Calculated properties

trigonal GdAg$_{2}$FeO$_{4}$ (P$\bar{3}$m1), 155Gd Mössbauer spectrum; DFT-r2SCAN; δ(Gd) relative to the SmPd$_{3}$ source 0.42 mm/s; eQV_zz(Gd) 3.43 mm/s; EFG V$_{zz}$ (Gd) 7.80 ×10²¹ V/m²; asymmetry parameter of the electric field gradient at Gd 0.07